CdBe4SSe4 (I-4m2, #119) | r²SCAN | effective mass of electrons: 0.46 m₀
LaCuBr4 (C2/c) | HSE06 | theoretical lowest direct bandgap: 3.98 eV | theoretical E_g (with SOC): 3.87 eV